Computed values

We ran DFT-LDA on MgScAu4Zn2 in R-3m (R-3m atomic arrangement with 50% mixed pairs) and found that its calculated VBM–CBM gap is 0.00 eV.
We ran r2SCAN meta-GGA on delafossite PdCoO2 in R-3m (-0.75% axial strain in the [1-100] direction) and found that its lowest optical phonon frequency at Γ (imaginary shown as negative) is 161.8 cm-1.
When La2Ni4InAl in P-3m1 is calculated with r2SCAN meta-GGA, the modulus of rigidity is 31.5 GPa, the modulus of elasticity is 83.5 GPa, the Poisson ratio is 0.33, the crystallographic density D_x is 7.02 g/cm3, the bulk modulus is 78.2 GPa and the A^U is 0.26.
We ran r²SCAN+rVV10 shifted to the HSE06 gap on YBi3S6 in P2_1/m and found that its refractive index approximately perpendicular to (001) at a wavelength of 589 nm is 3.56, its index of refraction for b-polarized light (589 nm) is 3.57 and its n(589 nm) at 8° from the a axis is 3.66.